compound, symmetry, functional, result
Cs2MgU2S6, C2/m, r²SCAN+rVV10, "electrons per atom (filled shells, Cs 5p) 6.0; band centre from the Fermi level (filled shells, Cs 5p) -9.52 eV; electrons per atom (filled shells, U 6d) 2.4; electrons per atom (filled shells, U 5f) 2.9; band centre from the Fermi level (filled shells, U 5f) -1.21 eV; electrons per atom (filled shells, S 3p) 4.7"
Ag2NiTi2S6, "P-31m, trigonal", r2SCAN, "electrons per atom (filled shells, S 3p) 4.7; band centre from the valence band top (filled shells, S 3p) -3.22 eV"
Ta2PtCu, "Pmm2, orthorhombic", r2SCAN, "electrons per atom (filled shells, Ta 5d) 4.0; band centre from the Fermi level (filled shells, Ta 5d) -2.78 eV; electrons per atom (filled shells, Pt 5d) 8.9; band centre from the Fermi level (filled shells, Pt 5d) -4.22 eV; electrons per atom (filled shells, Cu 3d) 9.6; band centre from the Fermi level (filled shells, Cu 3d) -3.63 eV"
orthorhombic inverse perovskite Ca3SiO, "Pnma, orthorhombic", r2SCAN, "electrons per atom (filled shells, Si 3p) 4.4; band centre from the valence band top (filled shells, Si 3p) -1.46 eV; electrons per atom (filled shells, O 2p) 5.4; band centre from the valence band top (filled shells, O 2p) -4.95 eV"
ordered SrCu2Sb1.5As0.5, "P-4m2, tetragonal", r2SCAN, "electrons per atom (filled shells, Cu 3d) 9.8; band centre from the Fermi level (filled shells, Cu 3d) -3.14 eV; electrons per atom (filled shells, Sb 5s) 1.7; band centre from the Fermi level (filled shells, Sb 5s) -9.70 eV; electrons per atom (filled shells, Sb 5p) 4.2; band centre from the Fermi level (filled shells, Sb 5p) -3.11 eV"
Y6Rh5Pt, "Cmmm, orthorhombic", r2SCAN, "electrons per atom (filled shells, Y 4d) 2.0; band centre from the Fermi level (filled shells, Y 4d) -2.64 eV; electrons per atom (filled shells, Rh 4d) 8.4; band centre from the Fermi level (filled shells, Rh 4d) -2.45 eV; electrons per atom (filled shells, Pt 5d) 9.0; band centre from the Fermi level (filled shells, Pt 5d) -3.73 eV"
K3Ag2PdCl9, "P-3m1, trigonal", r²SCAN+rVV10, "electrons per atom (filled shells, K 3p) 6.0; band centre from the Fermi level (filled shells, K 3p) -12.86 eV; electrons per atom (filled shells, Ag 4d) 9.6; band centre from the Fermi level (filled shells, Ag 4d) -3.32 eV; electrons per atom (filled shells, Pd 4d) 8.5; band centre from the Fermi level (filled shells, Pd 4d) -3.41 eV"
PdTi4S8, "C2/m, monoclinic", r2SCAN, "electrons per atom (filled shells, Pd 4d) 8.9; band centre from the Fermi level (filled shells, Pd 4d) -3.02 eV; electrons per atom (filled shells, Ti 3d) 2.7; band centre from the Fermi level (filled shells, Ti 3d) -3.44 eV; electrons per atom (filled shells, S 3p) 4.6; band centre from the Fermi level (filled shells, S 3p) -3.69 eV"